First-principles data

According to r²SCAN+U, SrFeGe2O6 (space group C2/c) has a density of 4.98 g/cm³ and an energy above competing phases of -6 meV/atom.
At the r²SCAN level, Sr2PtAu (space group Fm-3m) shows a volume of 25.9 Å³ per atom.